Calculated properties

MoCr₅ (space group C2/m) by GGA-PBEsol → Debye temperature (elastic) 563.9 K
MgGa₂SiN₄ (space group I4̄2m), point defect Li_Mg by r²SCAN with HSE06 band edges (remark: further charges may be stable) → no. of unpaired electrons for defect charge 0 1, no. of unpaired electrons for defect charge -1 0.00
YZrAs₂ (space group P4/mmm) by r2SCAN meta-GGA → Re(ε) at 633 nm 5.3, imaginary part of the relative permittivity at 633 nm 8.3
chalcopyrite CuAlSe₂, temperature: 600, carriers: holes, doping: 19 by r2SCAN meta-GGA → AMSET hole mobility along the second-best axis at 600 K 11 cm² V⁻¹ s⁻¹, fraction of hole scattering due to polar phonons in the pure crystal at 600 K 97 %, hole POP scattering rate at 600 K (undoped crystal) 106.6 per ps, μh (p = 10¹⁹ cm⁻³, 600 K, AMSET) 9 cm² V⁻¹ s⁻¹, AMSET electrical conductivity at 600 K for a hole concentration of 10¹⁹ cm⁻³ 14 S/cm, peak thermoelectric power factor (PF) for holes along the most favorable axis calculated with AMSET at 600 K 16.8 μW/(cm K²)
MnSb2O6Te (space group C2/c) by HSE06 hybrid DFT → magnitude of the largest Mn magnetic moment within atomic spheres 4.13 μB
ThNi (space group Pnma) by r2SCAN meta-GGA → number of electrons in occupied 6d states per Th atom 3.0, occupied Th 6d band centre relative to EF -2.26 eV, number of electrons in occupied 5f states per Th atom 0.5, occupied Th 5f band centre relative to EF -1.69 eV, number of electrons in occupied 3d states per Ni atom 8.8, occupied Ni 3d band centre relative to EF -2.25 eV
HfCo4Ag (space group F-43m) by r2SCAN meta-GGA → PDOS(EF) of hafnium 5d orbitals per eV per atom of Hf 0.65, PDOS(EF) of cobalt 3d orbitals per eV per atom of Co 1.16, PDOS(EF) of silver 4d orbitals per eV per atom of Ag 0.079
Sc₃C (space group R3̄c) by GGA-PBEsol → minimum optical phonon frequency ω_min at the Γ point (imaginary modes negative) 138.7 cm-1
KEuIrH6 (space group F-43m) by r2SCAN meta-GGA → shear modulus 21.3 GPa, modulus of elasticity 54.0 GPa, Poisson's ratio σ 0.27, mass density 5.71 g cm⁻³, bulk modulus under hydrostatic loading 38.7 GPa, Ranganathan–Ostoja-Starzewski anisotropy index 0.01
Y₂CoNiZn (space group Imm2) by r2SCAN meta-GGA → Weiss temperature -51 K
YAl₃N₄ (space group Cm), point defect V_Y by r²SCAN with HSE06 band edges (remark: further charges may be stable) → (2-/3-) level relative to the valence band maximum 3.04 eV, (2-/3-) level's depth below the conduction band minimum 0.67 eV
CdS (space group Pmmn) by r²SCAN+rVV10 → average vibrational frequency of the cadmium atoms 98 cm-1, average vibrational frequency of the sulfur atoms 240 cm-1
SrCu₂GeS₄ (space group C2), at 300 K by r2SCAN meta-GGA → 50% thermal conductivity accumulation frequency 35 cm-1, 90% thermal conductivity accumulation frequency 112 cm-1
Zr₅Mn (space group Cmmm) by r2SCAN meta-GGA → reflectivity (450 nm) 59 %, reflectivity (550 nm) 58 %, reflectivity (633 nm) 58 %, reflectivity (650 nm) 58 %
KC (space group I4₁/acd), point defect B_C, 1 in 16 by r2SCAN meta-GGA → energy of substitution 2.4 eV
TaAu (space group P4/mmm) by GGA-PBEsol → compression modulus 218 GPa